{"formula": "LaSCl", "sg": "P4/nmm, #129", "xc": "HSE06@PBE", "calculated VBM–CBM gap [eV]": 4.39}
{"formula": "potassium thorium molybdenum oxide K2ThMo3O12", "sg": "C2/c, #15", "xc": "r2SCAN meta-GGA", "calculated VBM–CBM gap [eV]": 3.99}
{"formula": "RbTlO2", "sg": "R-3m", "xc": "DFT (PBEsol)", "elastic stiffness coefficient c33 [GPa]": 133.4, "elastic stiffness coefficient c44 [GPa]": 29.50, "ν_H": 0.337, "polycrystalline longitudinal sound velocity [km/s]": 3.865, "polycrystalline transverse sound velocity [km/s]": 1.918, "Debye temperature derived from elastic moduli [K]": 251.2}
{"formula": "strontium cadmium arsenide SrCd2As2", "sg": "P-3m1, #164", "xc": "r2SCAN+rVV10", "density ρ [g cm⁻³]": 6.03, "formation energy ΔE_cp relative to the most competing phases [meV per atom]": -93, "cohesive energy (E_coh) [eV atom⁻¹]": 2.93}